crystal & symmetry & method & result \\
\hline
C28H20N2O4 & P-1 & HSE06 hybrid DFT & calculated direct gap E_g^dir 3.24 eV; calculated band gap in the presence of spin-orbit coupling 3.11 eV \\
Na2CdTiF8 & Cmmm & HSE06 hybrid DFT & calculated direct gap E_g^dir 5.60 eV; calculated band gap in the presence of spin-orbit coupling 5.49 eV \\
Cs2K12Se7 & P-6 & r²SCAN+rVV10 & calculated direct gap E_g^dir 2.41 eV \\
K8Sb2Se & Immm & HSE06 hybrid DFT & calculated direct gap E_g^dir 1.10 eV \\